compound  space group  system  method  remark  result
monoclinic Sr$_{2}$ScSbO$_{6}$  -  antisite Sr on the Sc sublattice  r2SCAN with HSE06 band edges  further charges may be stable  transition level above valence band (0/-1) 1.23 eV; transition level below conduction band (0/-1) 4.48 eV
rutile zinc(II) fluoride  P4$_{2}$/mnm  Li interstitial defect  r2SCAN with HSE06 band edges  -  transition level above valence band (+1/0) 6.04 eV; transition level below conduction band (+1/0) 0.11 eV
LaSbS2Br2  P21/c  O on Br's site, site 4e at 0.34 0.18 0.66  r2SCAN+rVV10 with HSE06 band edges  -  transition level above valence band (+1/-1) 0.61 eV; transition level below conduction band (+1/-1) 2.38 eV
Ca(OH)Cl  P63mc  O on Cl's site  DD-RSH-CAM  further charges may be stable  transition level above valence band (0/-1) 4.35 eV; transition level below conduction band (0/-1) 4.59 eV
monoclinic SrSi$_{7}$N$_{10}$  Pc  missing N atom, at (0.63, 0.13, 0.3), Wyckoff 2a  HSE  further charges may be stable  transition level above valence band (+3/+1) 1.30 eV; transition level below conduction band (+3/+1) 4.02 eV; transition level above valence band (+1/0) 2.96 eV; transition level below conduction band (+1/0) 2.36 eV; transition level above valence band (0/-1) 3.15 eV; transition level below conduction band (0/-1) 2.17 eV
orthorhombic Er$_{2}$HfS$_{5}$  Pnma  missing Hf atom  r2SCAN with HSE06 band edges  further charges may be stable; 4f levels left out  transition level above valence band (-2/-4) 1.38 eV; transition level below conduction band (-2/-4) 0.69 eV
amorphous InGaZnO4  -  Pd on In's site, mean over sites  HSE  this method failed its lab check; a learned potential made the glass  transition level above valence band (+1/0) 0.96 eV; transition level below conduction band (+1/0) 1.73 eV; transition level above valence band (0/-1) 1.75 eV; transition level below conduction band (0/-1) 0.94 eV
orthorhombic yttrium metaborate (YB$_{3}$O$_{6}$)  Ibam  missing B atom, 4b (0.5, 0, 0.25)  HSE  further charges may be stable  transition level above valence band (+3/+1) 0.29 eV; transition level below conduction band (+3/+1) 6.64 eV; transition level above valence band (+1/0) 1.38 eV; transition level below conduction band (+1/0) 5.55 eV; transition level above valence band (0/-1) 1.81 eV; transition level below conduction band (0/-1) 5.12 eV
tetragonal MgCd$_{2}$ZnTe$_{4}$  I$\bar{4}$  H interstitial defect  r2SCAN+rVV10 with HSE06 band edges  -  transition level above valence band (+1/-1) 1.10 eV; transition level below conduction band (+1/-1) 1.04 eV
monoclinic Sr$_{2}$Ti$_{3}$O$_{8}$  C2/m  substitutional N on the O site, site multiplicity 4, Wyckoff letter i, coordinates 0.09, 0, 0.4  HSE  -  transition level above valence band (+3/+2) 1.63 eV; transition level below conduction band (+3/+2) 2.86 eV
trigonal BaCu$_{2}$GeS$_{4}$  P3$_{1}$21  missing Cu atom  r2SCAN with HSE06 band edges  -  transition level above valence band (0/-1) 0.10 eV; transition level below conduction band (0/-1) 2.29 eV
rhombohedral SrCaTeSe  R3m  missing Sr atom  r2SCAN+rVV10 with HSE06 band edges  -  transition level above valence band (-1/-2) 0.79 eV; transition level below conduction band (-1/-2) 1.63 eV
rhombohedral CsRbPtH$_{2}$  R3m  missing H atom, at (0, 0, 0.83), Wyckoff 3a  DD-RSH-CAM  -  transition level above valence band (+1/0) 2.13 eV; transition level below conduction band (+1/0) 2.28 eV; transition level above valence band (0/-1) 3.96 eV; transition level below conduction band (0/-1) 0.46 eV
hafnium zirconate (HfZrO$_{4}$)  P$\bar{4}$m2  substitutional N on the O site, at (x, y, z) = (0, 0.5, 0.7), Wyckoff 2g  r2SCAN with HSE06 band edges  further charges may be stable  transition level above valence band (+3/+1) 1.86 eV; transition level below conduction band (+3/+1) 4.09 eV; transition level above valence band (+1/-1) 2.29 eV; transition level below conduction band (+1/-1) 3.67 eV
monoclinic HfO2  P21/c  La on Hf's site next to Mg on Hf's site  HSE  the host may rearrange around La_Hf–Mg_Hf(0); the host may rearrange around La_Hf–Mg_Hf(-1)  transition level above valence band (0/-1) 0.88 eV; transition level below conduction band (0/-1) 4.81 eV
orthorhombic Mg$_{3}$WN$_{4}$  Pmn2$_{1}$  interstitial W  HSE  -  transition level above valence band (+2/+1) 2.72 eV; transition level below conduction band (+2/+1) 2.11 eV; transition level above valence band (+1/0) 3.38 eV; transition level below conduction band (+1/0) 1.44 eV; transition level above valence band (0/-1) 3.50 eV; transition level below conduction band (0/-1) 1.33 eV